Calculated properties

- tetragonal Sc₃HfZn₄ in P4/mmm, tetragonal: PBEsol volume of the unit cell (8 atoms) 142.2 Å³
- face-centered cubic Pd: WC volume of the unit cell (4 atoms) 58.79 Å³
- tetragonal Sr₂Ag₇Ga in P-4m2, tetragonal: r²SCAN volume of the unit cell (Z = 1) 230.1 Å³
- cubic Rb₂SiF₆: PBE volume of the unit cell 644.8 Å³, number of formula units Z 4
- monoclinic Ag₅BiO₅ in C2/m, monoclinic: MACE-MPA-0 (machine-learned potential) volume of the unit cell (22 atoms) 334.5 Å³, volume per atom 15.20 Å³
- tetragonal BaIn₂Ga₂ in I4/mmm, tetragonal: HSE06 volume of the unit cell 261.3 Å³, number of formula units Z 2
- cubic Cs₃Bi in Fm-3m, cubic: r2SCAN+rVV10 volume of the unit cell (Z = 4) 783.2 Å³
- hexagonal Rb₂Ba₃Fe₄WO₁₃ in P6₃mc, hexagonal: r2SCANh volume of the unit cell (46 atoms) 699.7 Å³
- tetragonal Sr₂TiRuO₆ in I4/m, tetragonal: r²SCAN volume of the unit cell (20 atoms) 241.0 Å³, volume per atom 12.05 Å³
- monoclinic Al₆P₄SbAs in Pm, monoclinic: PBEsol volume of the unit cell 265.8 Å³, number of atoms in the cell 12
- tetragonal TlZn₂AuTe₄ in I-42m, tetragonal: r²SCAN volume of the unit cell 503.4 Å³, number of formula units Z 2
- Cs2LuF5 in C2/m: r²SCAN volume of the unit cell (Z = 4) 665.0 Å³
- SnSTe in Imma: r²SCAN volume of the unit cell (Z = 8) 686.6 Å³
- monoclinic HfZr₃Sn₄O₁₂ in Pc, monoclinic: r²SCAN volume of the unit cell (40 atoms) 614.4 Å³
- Ce in Cmcm: PET-OMat-S (machine-learned potential) volume of the unit cell 104.9 Å³, number of atoms in the cell 4, volume per atom 26.22 Å³
- orthorhombic BiTaO₄ in Cmc2₁, orthorhombic: SevenNet-l3i5 (machine-learned potential) volume of the unit cell (24 atoms) 349.5 Å³
- cubic SrPbAlTaO₆ in F-43m, cubic: r²SCAN volume of the unit cell 478.8 Å³, number of formula units Z 4, volume per atom 11.97 Å³
- Cu2NbCl7 in P1: r2SCAN+D4 volume of the unit cell (10 atoms) 228.5 Å³
- trigonal Ba₂Cu in P-3m1, trigonal: LDA volume of the unit cell (3 atoms) 126.5 Å³
- Co2Ag in I4/mmm: PBEsol volume of the unit cell 75.49 Å³, number of atoms in the cell 6
- tetragonal BaPbF₄ in P4/mmm, tetragonal: PET-OMAD-S (machine-learned potential) volume of the unit cell 109.3 Å³, number of formula units Z 1, volume per atom 18.22 Å³
- orthorhombic Co₂NiRuSi₈ in Pmm2, orthorhombic: MACE-MPA-0 (machine-learned potential) volume of the unit cell (Z = 1) 163.5 Å³
- rhombohedral Ba₇In(BO₃)₆ in R-3, rhombohedral: r²SCAN volume of the unit cell (hexagonal axes, 96 atoms) 1445 Å³
- tetragonal Y₂TaNbPb₂ in P-4m2, tetragonal: r²SCAN volume of the unit cell 146.9 Å³, number of formula units Z 1, volume per atom 24.48 Å³